DFT results

According to GGA-PBE, Cd2AlIn3O8 [R-3m] has a unit cell volume (hexagonal axes) of 568.4 Å³ and a number of formula units Z of 3.
According to HSE12, CsCl-type CaPd has a unit cell volume of 44.40 Å³ and a number of atoms in the cell of 2.
According to r2SCAN meta-GGA, tetragonal CeScSi [I4/mmm] has a unit cell volume (12 atoms) of 296.9 Å³.
According to r2SCAN+rVV10, orthorhombic CdInAsTe [Pmn2$_{1}$] has a cell volume of 498.1 Å³ and a number of formula units Z of 4.
At the r2SCAN+rVV10 level, BaGa2Te4 [P422] shows a unit-cell volume of 975.0 Å³, a number of atoms in the cell of 28 and a volume per atom of 34.82 Å³.
According to HSE06 hybrid DFT, tetragonal CaCo$_{2}$As$_{2}$ [I4/mmm] has a volume of the unit cell of 160.9 Å³ and a number of atoms in the cell of 10.
According to r2SCAN+U, orthorhombic MnV$_{2}$O$_{6}$ [Pbcn] has a unit cell volume (Z = 4) of 371.5 Å³ and a volume per atom of 10.32 Å³.
According to r2SCAN meta-GGA, orthorhombic ScZr$_{2}$Bi [Cmcm] has a unit-cell volume (16 atoms) of 390.4 Å³.